When Mg3Ga2O6 (space group I4/mmm) is calculated with HISS, the calculated E_g (HISS) is 4.17 eV and the calculated difference between the lowest direct and fundamental band gaps (E_dir − E_g) in HISS is 1.03 eV.
When Cd4Se3S (space group R3m) is calculated with HISS, the calculated E_g (HISS) is 1.91 eV and the calculated difference between the lowest direct and fundamental band gaps (E_dir − E_g) in HISS is 0.00 eV.
When AgMgGaTe3 (space group Cm) is calculated with HISS, the calculated E_g (HISS) is 1.31 eV and the calculated difference between the lowest direct and fundamental band gaps (E_dir − E_g) in HISS is 0.02 eV.